Simulation summary

Within r²SCAN, LaRuSn2 (space group Cmcm) is found to have a unscreened plasma energy of free electrons of 3.16 eV, a least unscreened plasma energy over polarisations of 2.57 eV, a lowest plasmon of 14.55 eV, a sunlight absorbed by an opaque piece of 48 %, a daylight through a 10 nm film of 24 % and a width of hyperbolic range of 0.00 eV. Within r²SCAN, Ca2Pd2Al (space group Fdd2) is found to have a unscreened plasma energy of free electrons of 2.67 eV, a least unscreened plasma energy over polarisations of 1.86 eV, a lowest plasmon of 9.23 eV, a plasmonic quality −ε1/ε2 at 633 nm of 1.1, a sunlight absorbed by an opaque piece of 34 % and a daylight through a 10 nm film of 43 %. ordered Mg0.5Zn4.5Ag (space group R-3m) was studied in r²SCAN, where its unscreened plasma energy of free electrons equals 4.64 eV, its least unscreened plasma energy over polarisations equals 4.41 eV, its lowest plasmon equals 11.00 eV, its plasmonic quality −ε1/ε2 at 633 nm equals 0.40, its sunlight absorbed by an opaque piece equals 29 % and its daylight through a 10 nm film equals 11 %. Within r²SCAN, Rh2PtIn (space group I4/mmm) is found to have a unscreened plasma energy of free electrons of 3.87 eV, a least unscreened plasma energy over polarisations of 3.81 eV, a lowest plasmon of 20.70 eV, a plasmonic quality −ε1/ε2 at 633 nm of 0.28, a sunlight absorbed by an opaque piece of 34 % and a daylight through a 10 nm film of 16 %. Within r²SCAN, Zr2CuZn6 (space group P-3m1) is found to have a unscreened plasma energy of free electrons of 4.43 eV, a lowest plasmon of 14.10 eV, a plasmonic quality −ε1/ε2 at 633 nm of 0.32, a sunlight absorbed by an opaque piece of 38 %, a daylight through a 10 nm film of 31 % and a width of hyperbolic range of 0.00 eV. SrPdAl (space group P4/nmm) was studied in r²SCAN, where its unscreened plasma energy of free electrons equals 5.14 eV, its least unscreened plasma energy over polarisations equals 2.57 eV, its lowest plasmon equals 11.64 eV, its plasmonic quality −ε1/ε2 at 633 nm equals 0.78, its sunlight absorbed by an opaque piece equals 30 % and its daylight through a 10 nm film equals 41 %. La3Ru2Ge4 (space group C2/m) was studied in r²SCAN, where its unscreened plasma energy of free electrons equals 2.54 eV, its least unscreened plasma energy over polarisations equals 1.80 eV, its lowest plasmon equals 14.63 eV, its sunlight absorbed by an opaque piece equals 49 %, its daylight through a 10 nm film equals 30 % and its width of hyperbolic range equals 0.00 eV. Within r²SCAN+rVV10, Sr2C2I (space group P-1) is found to have a unscreened plasma energy of free electrons of 1.87 eV, a least unscreened plasma energy over polarisations of 0.95 eV, a lowest plasmon of 11.67 eV, a sunlight absorbed by an opaque piece of 75 %, a daylight through a 10 nm film of 78 % and a width of hyperbolic range of 0.51 eV.